At the r²SCAN+rVV10 level, the orthorhombic C1 Ta1 V2(010) surface [Cmcm] shows a work function of 4.43 eV.
According to r²SCAN + SOC, p-type conduction in monoclinic Ag1 Hg2 In1 S4 [Cm] (remark: The undoped crystal's own electrons and holes change the coefficient by 10 μV/K or more up to 10¹⁹ per cm³ at 300 K, up to 10²⁰ at 600 K and up to 10²⁰ at 900 K, and the second set's often at heavier doping and lower temperature too. Those values, of which some even have their sign reversed, hang on the gap, and on giving electrons and holes the same relaxation time. r2SCAN usually makes a gap too narrow. HSE06 gives these bands a gap of 0.68 eV) has a Seebeck coefficient at 300 K (doping 1e+18 per cm³) of -13 μV/K, a Seebeck coefficient at 300 K (doping 1e+19 per cm³) of 264 μV/K, a Seebeck coefficient at 300 K (doping 1e+20 per cm³) of 142 μV/K and a Seebeck coefficient at 300 K (doping 1e+21 per cm³) of 44 μV/K.
At the r²SCAN+D4 level, triclinic Al2 Ge4 O11 [P1̄] shows an energy of formation of -2.22 eV per atom.
At the r2SCAN meta-GGA level, tetragonal Al1 Fe5 Si4 [P4/mmm] shows an elastic constant (C11) of 491 GPa, an elastic constant (C12) of 144 GPa, an elastic constant (C13) of 143 GPa, an elastic constant (C33) of 478 GPa, an elastic constant (C44) of 146 GPa and an elastic constant (C66) of 152 GPa.
According to r²SCAN+rVV10, BaCe2ZnP4 [Cmcm] has a field gradient Vzz (Ba) of -1.20 ×10²¹ V/m², a field gradient's asymmetry (Ba) of 0.50, a quadrupole coupling size (Ba) of 6.86 MHz, a highest NQR line (Ba) of 3.57 MHz, a field gradient Vzz (Zn) of 1.66 ×10²¹ V/m² and a field gradient's asymmetry (Zn) of 0.31.
At the r2SCAN meta-GGA level, monoclinic Hf3 N4 Zr2 [C2/m] shows an energy of formation of -1.81 eV per atom.
At the r²SCAN+rVV10 level, orthorhombic As1 Sb2 Se1 Sn4 [Fmm2] shows an electrons per atom (filled shells, Sn 5s) of 1.6, a band centre from the Fermi level (filled shells, Sn 5s) of -6.73 eV, an electrons per atom (filled shells, Sn 5p) of 2.2, an electrons per atom (filled shells, Sb 5s) of 1.6, a band centre from the Fermi level (filled shells, Sb 5s) of -9.38 eV and an electrons per atom (filled shells, Sb 5p) of 3.3.
At the r2SCAN meta-GGA level, rhombohedral Ni2 Rh7 Y3 [R3̄m] shows a states at the Fermi level of 0.75 per eV per atom.